When K3TaNb2O9 in Cmm2 is calculated with r2SCAN, the magnetic moment is 0.00 μB/formula unit.
We ran r2SCAN on TiVNi4Zn2Sb4 in P-42m and found that its magnetic moment is 0.00 μB/formula unit.
We ran r2SCAN on LaMn4Si2 in Cmmm and found that its magnetic moment is 0.00 μB/formula unit.
When Sc4GaS2 in Cmcm is calculated with r2SCAN, the magnetic moment is 0.00 μB/formula unit.